We ran r2SCAN-L on TiHfMg2N4 (P-1) (P-1 ordered phase) (remark: doubtful: it includes the strain energy of another functional's geometry) and found that its energy per atom referenced to the P2/m atomic arrangement is -3.775 meV atom⁻¹.